When Pd$_5$BH$_4$ [R-3m] is calculated with r²SCAN, the logarithmic mean energy of the phonons that couple is 22.1 meV, the London penetration depth without defects in r2SCAN is 42 nm, the coherence length without defects in r2SCAN is 559 nm, the spread of the superconducting gap over the Fermi surface in r2SCAN is 71 % and the product of λ and the phonons' mean square energy in r2SCAN is 1770 meV².
We ran r2SCAN+rVV10 on La2In5Bi5 [C2/m] and found that its interband ε2 (0.5 eV) is 115, its interband ε2 (0.75 eV) is 80, its interband ε2 (1 eV) is 52, its interband ε2 (1.25 eV) is 38, its interband ε2 (1.5 eV) is 31 and its interband ε2 (2 eV) is 25.